First-principles data

Ba2LuBiO6 in Fm-3m
functional: r2SCAN+rVV10
unit cell volume: 614.4 Å³
number of atoms in the cell: 40

Pd3S4Br2 in C2/m
functional: optB86b-vdW
unit cell volume (Z = 2): 387.4 Å³
volume per atom: 21.52 Å³